DFT results

| Compound | Symmetry | System | Theory | Remark | Result | experiment |
|---|---|---|---|---|---|---|
| Nb4SnC2N | P-6m2 | - | r2SCAN meta-GGA | - | bare Drude plasma energy 4.92 eV; unscreened plasma energy (minimum over polarisation directions) 2.87 eV; lowest plasmon energy 19.13 eV; solar-weighted absorptance of an optically thick sample 41 %; light transmittance τ_v of a 10 nm layer 23 %; width of the hyperbolic frequency range 0.00 eV | - |
| Sr4OSe3 | R-3m | - | r2SCAN meta-GGA | - | lowest zone-center optical phonon frequency (negative if imaginary) 57.16 cm-1; long-wavelength refractive index n_∞ averaged over polarisation directions 2.146; optical birefringence (extraordinary minus ordinary) 0.005 | - |
| TaNi6Cd | P4/mmm | biaxial ε_∥ = -2%, (001) plane | r2SCAN meta-GGA | - | strain along the (001) plane normal 2.498 % | - |
| AgAl3In2Se8 | P-4 | - | HSE06 hybrid DFT | - | theoretical smallest direct gap 1.982 eV; median energy of optical transitions 6.416 eV | - |
| K2IrCl4F2 | I4/mmm | - | r2SCAN meta-GGA | - | electron density-of-states effective mass 20 m_e; CB effective density of states at 300 K 2.2e+21 per cm³; energy offset of the next same-spin conduction band 1.61 eV; hole effective mass 4.2 m_e; hole DOS effective mass 5.1 m_e; effective valence band density of states (300 K) 2.9e+20 per cm³ | - |
| Hf3V2S10 | C2/m | 2D sheet, 1L | rVV10 | - | cleavage energy E_cl 0.40 J/m^2 | - |
| Ba3SiAs4 | Pnma | - | r²SCAN+rVV10 | - | d_NN(Si–As) 2.29 Å; d_NN(Ba–As) 3.14 Å | - |
| Sn3Bi | Fm-3m | - | r²SCAN+rVV10 | - | tin 5s density of states at the Fermi energy per eV per tin atom 0.056; tin 5p density of states at the Fermi energy per eV per tin atom 0.46; bismuth 6s density of states at the Fermi energy per eV per bismuth atom 0.024; bismuth 6p density of states at the Fermi energy per eV per bismuth atom 0.48 | - |
| MoTi3NiSi7 | Pmm2 | - | PET-OMat-S (machine-learned potential) | - | formation energy from the elements -0.17 eV/atom | - |
| Ta2AuAg | Pmma | - | r2SCAN meta-GGA | - | density of states within about 0.2 eV of the Fermi energy 0.817 states/eV per atom | - |
| AuSCl5 | P21/c | - | r²SCAN+rVV10 | - | mean Au Bader volume 21.3 Å^3; mean S Bader volume 16.6 Å^3; mean Cl Bader volume 28.8 Å^3 | - |
| TlCaTmBr6 | P-31c | - | r²SCAN+rVV10 shifted to the HSE06 gap | 4f levels left out | direct absorption onset at α = 1 μm⁻¹ 4.94 eV; theoretical optical absorption onset relative to E_g 0.27 eV; direct absorption onset at α = 10 μm⁻¹ 5.16 eV; α_direct at λ = 589 nm 0.00 per μm; ideal solar conversion efficiency of a 0.5 micron thick PV cell without phonon-assisted absorption 0.0 % | - |
| Ti2Fe2Co2InAl | P-4m2 | - | r2SCAN meta-GGA | - | titanium 3d density of states at the Fermi energy per eV per titanium atom 0.26; iron 3d density of states at the Fermi energy per eV per iron atom 0.70; cobalt 3d density of states at the Fermi energy per eV per cobalt atom 0.30; indium 5s density of states at the Fermi energy per eV per indium atom 0.008; indium 5p density of states at the Fermi energy per eV per indium atom 0.087; aluminum 3p density of states at the Fermi energy per eV per aluminum atom 0.14 | - |
| Cs3LiMn2Br9 | P-3m1 | - | r²SCAN+U+rVV10 | - | magnetic moment per atom 0.60 μB/atom | - |
| CsCuHfTe2S | Cmcm | - | r²SCAN+rVV10 | - | per-atom electron population of the occupied Cs(5p) states 6.0; band center ε_5p − E_VBM of occupied Cs states -9.26 eV; per-atom electron population of the occupied Cu(3d) states 9.7; band center ε_3d − E_VBM of occupied Cu states -2.62 eV; per-atom electron population of the occupied Hf(5d) states 2.8; per-atom electron population of the occupied Te(5s) states 1.8 | - |
| anatase-type stannic oxide | - | - | DFT (PBEsol) | - | formation energy from the elements -1.66 eV/atom | SnO2 (tetragonal, P42/mnm): formation enthalpy -577.63 kJ/mol, or -1.9956 eV/atom (298 K) |